formula  symmetry  method  remark  mean electron effective mass [m_e]
monoclinic K1 O3 V1  P21/m  r²SCAN  -  7.80
orthorhombic BaCu2Ge3O9·H2O  Cmcm  r²SCAN  -  4.10
orthorhombic F1 La1 Se1  Pnma  r2SCAN+rVV10  -  2.50
LiZnPS4  I-4  r²SCAN  -  1.30
tetragonal Cl2 Cs2 Cu1 F4  I4/mmm  r²SCAN  -  1.20
BaSmCuO2(BO3)  P4bm  r²SCAN  -  1.00
Pb4O2SBr2  C2/m  mBEEF  -  0.32
monoclinic F3 Xe1  P21/c  HISS+SOC  doubtful  4.11